First-principles data

formula  space group  method  result
ZrGeO4 (zirconium germanate)  I41/a  r2SCAN with the gap of HSE06, with independent particles  highest principal long-wave refractive index 2.04; energy of the single oscillator that stands for its dispersion 10.5 eV
NiAuCu2Sn8  I4/mmm  SevenNet-l3i5 (machine-learned potential)  volume 23.4 Å³/atom